* La2CoNiO6 [R-3], (11-20) surface, 10.9 Å film: vdW-DF-cx (remark: doubtful: it includes the strain energy of another functional's geometry) γ$_{surf}$ 1.50 J m⁻²